| Compound | Symmetry | Method | Remark | net magnetisation [μB per formula unit] |
|---|---|---|---|---|
| CoFe4Ni3 | C2 | HSE | another spin order may be lower | 15.97 |
| Ge₂MnSe₄ | C2/m | r2SCAN+rVV10 | - | 0.00 |
| uranium cobalt germanide UCoGe | Pnma | GGA-PBEsol | - | 1.15 |
| Fe₄GeO₈Ti | I-4m2 | r²SCAN | - | 0.00 |
| NiGa35N36 | P3m1 | r²SCAN | - | 0.00 |
| titanium nickel oxide TiNiO₃ | R3c | MGGAC | not the ground state | 2.0 |
| zirconium molybdenum oxide ZrMoO₄ | I4₁/amd | HSEsol | - | 0.00 |
| C₃MgN₂Zr₄ | P3m1 | r²SCAN | - | 0.00 |
| V6CoSi | Pm-3 | r²SCAN | - | 0.00 |
| strontium cobalt oxide SrCo₂O₃ | Cmmm | PBEsol+SOC | doubtful; another spin order may be lower | 3.52 |
| intermetallic MnFe₅Ni₆ | P4/mmm | DFT-LDA | another spin order may be lower | 15.97 |
| C₂NTc₆ | P-62m | r²SCAN | - | 0.00 |
| AlRbSiTe₄ | P4/nbm | r2SCAN+rVV10 | - | 0.00 |
| BBa₄Mn₃O₁₀ | Amm2 | r2SCAN+U | - | 0.00 |
| intermetallic Fe₂Ru₃Ni₃ | Pmmm | r²SCAN | another spin order may be lower | 7.84 |
| Co2Ni2Pt | I4/mmm | r²SCAN | - | 5.71 |
| europium(III) tungstate | C2/c | HSE06+D3 | D3 may have made this false | 12.00 |
| Sc6Zn2N | Fm-3m | r²SCAN | - | 0.00 |
| LaRhSi | P4/nmm | r²SCAN | - | 0.00 |
| RuPdPtO6 | P312 | r2SCAN+rVV10 | another spin order may be lower | 2.00 |
| lanthanum zinc oxide La₂ZnO₄ | I4/mmm | r2SCAN+rVV10 | - | 0.00 |
| lithium calcium arsenide Li₄CaAs₂ | P6₃/mmc | r²SCAN | - | 0.00 |
| intermetallic Mn₂Sn | P4/nmm | GGA-PBEsol | doubtful; other calculations of this phase find no net moment | 1.55 |
| manganese germanide MnGe₄ | Im-3m | OFR2 | another spin order may be lower | 2.94 |